## PtCs2Cl2Br2 (space group Pmm2, no. 25), -2% biaxial strain in the (001) plane
vdW-DF3-opt2 results
volume: 36.6 A^3/atom